DFT results

PBEsol+DMFT gives MoSSe (space group P21/m) an electronic specific heat coefficient of 1.341 mJ/(mol K²).

PBEsol+DMFT gives the zinc copper sulfide Zn3CuS4 (space group P-43m) (+3% [111] uniaxial strain) an electronic specific heat coefficient of 8.112 mJ/(mol K²).